Calculated properties

Q: What does PET-MAD, harmonic, at constant volume, on a structure that the potential relaxed and DFT didn't give for In2O5Sn2 (P2_1/c)?
A: The harmonic heat capacity at 298 K by a learned potential is 186.3 J/(mol K).

Task: estimate the PET-OMat, harmonic, at constant volume, on a structure that the potential relaxed and DFT didn't result for ZnMn2SiS5 (Cmm2).
Answer: harmonic heat capacity at 298 K by a learned potential 198.9 J/(mol K)

Q: What does PET-OMat, harmonic, at constant volume, on a structure that the potential relaxed and DFT didn't give for Sc4Si3 (C2/c)?
A: The harmonic heat capacity at 298 K by a learned potential is 158.2 J/(mol K).

Q: What does PET-OMat, harmonic, at constant volume, on a structure that the potential relaxed and DFT didn't give for BaO5Ru2 (R3m)?
A: The harmonic heat capacity at 298 K by a learned potential is 160.0 J/(mol K).

Q: What does a learned potential, harmonic, at constant volume, without any electrons' part, on a structure that the potential relaxed and DFT didn't give for B6O12W (R-3)?
A: The harmonic heat capacity at 298 K by a learned potential is 258 J/(mol K).

Q: What does PET-OMat, harmonic, at constant volume, on a structure that the potential relaxed and DFT didn't give for AuCuO4Se (P-1)?
A: The harmonic heat capacity at 298 K by a learned potential is 140.7 J/(mol K).

Task: estimate the PET-MAD, harmonic, at constant volume, on a structure that the potential relaxed and DFT didn't result for InIrO (R-3).
Answer: harmonic heat capacity at 298 K by a learned potential 65.4 J/(mol K)

Task: estimate the PET-OMat, harmonic, at constant volume, on a structure that the potential relaxed and DFT didn't result for F6NbSn (C2/m).
Answer: harmonic heat capacity at 298 K by a learned potential 176.0 J/(mol K)

Task: estimate the a learned potential, harmonic, at constant volume, without any electrons' part, on a structure that the potential relaxed and DFT didn't result for brownmillerite In2O5Sr2 (Ima2).
Answer: harmonic heat capacity at 298 K by a learned potential 186.3 J/(mol K)

Task: estimate the PET-MAD, harmonic, at constant volume, on a structure that the potential relaxed and DFT didn't result for AlBiRuTe5 (Pmn2_1).
Answer: harmonic heat capacity at 298 K by a learned potential 190.4 J/(mol K)

Task: estimate the PET-MAD, harmonic, at constant volume, on a structure that the potential relaxed and DFT didn't result for MgSe5Si2 (C2/m).
Answer: harmonic heat capacity at 298 K by a learned potential 179.2 J/(mol K)

Q: What does PET-MAD, harmonic, at constant volume, on a structure that the potential relaxed and DFT didn't give for As2MgSe6Zr (P-3m1)?
A: The harmonic heat capacity at 298 K by a learned potential is 240 J/(mol K).

Task: estimate the PET-MAD, harmonic, at constant volume, on a structure that the potential relaxed and DFT didn't result for WMo3N6 (P63/mcm).
Answer: harmonic heat capacity at 298 K by a learned potential 177 J/(mol K)

Q: What does PET-MAD, harmonic, at constant volume, on a structure that the potential relaxed and DFT didn't give for GaNbO3 (Pc)?
A: The harmonic heat capacity at 298 K by a learned potential is 98.0 J/(mol K).

Q: What does a learned potential, harmonic, at constant volume, without any electrons' part, on a structure that the potential relaxed and DFT didn't give for CrNbO4 (P-1)?
A: The harmonic heat capacity at 298 K by a learned potential is 108.0 J/(mol K).

Q: What does PET-MAD, harmonic, at constant volume, on a structure that the potential relaxed and DFT didn't give for As2Au5Ti2 (P2_1/m)?
A: The harmonic heat capacity at 298 K by a learned potential is 215.1 J/(mol K).

Q: What does a learned potential, harmonic, at constant volume, on a structure that the potential relaxed and DFT didn't give for AgBeCdInTe4 (I-4)?
A: The harmonic heat capacity at 298 K by a learned potential is 187.2 J/(mol K).

Q: What does a learned potential, harmonic, at constant volume, without any electrons' part, on a structure that the potential relaxed and DFT didn't give for CoGeNa2O4 (Pmn2_1)?
A: The harmonic heat capacity at 298 K by a learned potential is 154.4 J/(mol K).

Task: estimate the a learned potential, harmonic, at constant volume, without any electrons' part, on a structure that the potential relaxed and DFT didn't result for C2MnO6Sr (P-31c).
Answer: harmonic heat capacity at 298 K by a learned potential 159 J/(mol K)

Task: estimate the a learned potential, harmonic, at constant volume, without any electrons' part, on a structure that the potential relaxed and DFT didn't result for ReTaVW5 (R3m).
Answer: harmonic heat capacity at 298 K by a learned potential 187.2 J/(mol K)

Task: estimate the a learned potential, harmonic, at constant volume, on a structure that the potential relaxed and DFT didn't result for BIr2Pt6Si3 (Cm) (element: B).
Answer: harmonic heat capacity at 298 K by a learned potential 265 J/(mol K)

Q: What does a learned potential, harmonic, at constant volume, without any electrons' part, on a structure that the potential relaxed and DFT didn't give for SrTe4Y2 (C2/m)?
A: The harmonic heat capacity at 298 K by a learned potential is 170.1 J/(mol K).

Task: estimate the PET-MAD, harmonic, at constant volume, on a structure that the potential relaxed and DFT didn't result for GaLaS5Sr2 (Pnma).
Answer: harmonic heat capacity at 298 K by a learned potential 208.8 J/(mol K)

Q: What does a learned potential, harmonic, at constant volume, without any electrons' part, on a structure that the potential relaxed and DFT didn't give for CuO3Ti (P-1)?
A: The harmonic heat capacity at 298 K by a learned potential is 93.0 J/(mol K).